DFT results

Ag2Te3O8 (P2_1/c) by DFT (r2SCAN) → unit cell volume (52 atoms) 767.0 Å³
Pt8Pb (R-3m) by DFT (r2SCAN) → unit cell volume (hexagonal axes, Z = 12) 1741 Å³, volume per atom 16.12 Å³